DFT results

Q: What does SG4 give for BaHOCl [P6₃mc, #186]?
A: The unit cell volume is 171.1 Å³, the number of formula units Z is 2 and the volume per atom is 21.39 Å³.

Q: What does rVV10 give for GeHfN₂ [R3̄m, #166]?
A: The unit cell volume (hexagonal axes) is 158.8 Å³, the number of atoms in the cell is 12 and the volume per atom is 13.23 Å³.

Q: What does PET-MAD-S 1.6 (machine-learned potential) give for Ga₃NSb₂ [P3m1, #156]?
A: The unit cell volume (6 atoms) is 137.3 Å³.

Task: estimate the PET-OMat-S (machine-learned potential) result for ZrTi₃N₄ [C2/m, #12].
Answer: unit cell volume 164.8 Å³, number of formula units Z 2 and volume per atom 10.30 Å³

Task: estimate the PBEsol result for LiRhSi2 [P21/m].
Answer: unit cell volume 112.0 Å³ and number of atoms in the cell 8

Q: What does PET-MAD-S 1.6 (machine-learned potential) give for LaAuZn₂Ge [Fmm2, #42]?
A: The unit cell volume is 400.8 Å³, the number of atoms in the cell is 20 and the volume per atom is 20.04 Å³.

Q: What does MS0 give for Cu₂Au₂Sn [P3m1, #156]?
A: The unit cell volume is 82.97 Å³, the number of atoms in the cell is 5 and the volume per atom is 16.59 Å³.

Q: What does r2SCAN give for Pt2GaB2 [P21]?
A: The unit cell volume is 985.6 Å³, the number of formula units Z is 16 and the volume per atom is 12.32 Å³.

Task: estimate the BLYP+D4 result for SiO2 [I41/amd].
Answer: unit cell volume 103.8 Å³, number of formula units Z 4 and volume per atom 8.647 Å³

Task: estimate the r²SCAN+rVV10 result for RbLiNpSe₃ [P2₁/m, #11].
Answer: unit cell volume (Z = 2) 353.9 Å³

Q: What does r²SCAN+rVV10 give for TlIn₅S₆ [P2₁/m, #11]?
A: The unit cell volume is 601.4 Å³ and the number of formula units Z is 2.

Q: What does r2SCAN give for YNi₂Si₂ [I4/mmm, #139]?
A: The unit cell volume is 147.9 Å³, the number of formula units Z is 2 and the volume per atom is 14.79 Å³.

Task: estimate the HSE06 result for InAl3As4 [P-43m].
Answer: unit cell volume 193.3 Å³ and number of atoms in the cell 8

Task: estimate the BEEF-vdW result for ErCl₃ [C2/m, #12].
Answer: unit cell volume 510.9 Å³, number of formula units Z 4 and volume per atom 31.93 Å³

Q: What does r2SCAN give for NbV₅C₃ [P31m, #157]?
A: The unit cell volume is 102.3 Å³ and the number of formula units Z is 1.

Q: What does r²SCAN+U give for SrMnWO6 [P21/m]?
A: The unit cell volume is 265.1 Å³, the number of formula units Z is 2 and the volume per atom is 14.73 Å³.

Q: What does r2SCAN give for BaCdSn₂Te₄ [P2/m, #10]?
A: The unit cell volume is 275.6 Å³ and the number of formula units Z is 1.

Task: estimate the PBE+D3(BJ) result for Al₂SeTe₂ [R3̄m, #166].
Answer: unit cell volume (hexagonal axes, Z = 3) 369.5 Å³

Q: What does r²SCAN-L give for InAlPb2 [P4/mmm]?
A: The unit cell volume is 110.5 Å³, the number of formula units Z is 1 and the volume per atom is 27.63 Å³.

Q: What does MACE-MPA-0+D3(BJ) (machine-learned potential) give for SrLaAsS [R3m, #160]?
A: The unit cell volume (hexagonal axes) is 335.6 Å³, the number of atoms in the cell is 12 and the volume per atom is 27.97 Å³.

Task: estimate the PBEsol result for ordered CdSe₀.₅S₀.₅ [P3m1, #156].
Answer: unit cell volume (4 atoms) 105.5 Å³ and volume per atom 26.37 Å³

Task: estimate the HSE06 result for MoPd [Pmma, #51].
Answer: unit cell volume (Z = 2) 59.09 Å³

Task: estimate the r²SCAN0 result for Cs2KGaF6 [Fm-3m].
Answer: unit cell volume 713.6 Å³ and number of atoms in the cell 40

Q: What does SevenNet-0 (machine-learned potential) give for YSc₄Al₂N₇ [Cm, #8]?
A: The unit cell volume is 314.9 Å³ and the number of formula units Z is 2.